First-principles data

Calculations on NiNb2O6 [Pbcn, No. 60] with B3LYP yield a magnetic moment of 0.22 μB/atom.
With r²SCAN, we obtain for Fr2ThF7 [C2/c, No. 15] an energy above hull of 15 meV/atom, a density of 6.69 g/cm³ and a formation energy with spin-orbit coupling of -3.430 eV/atom.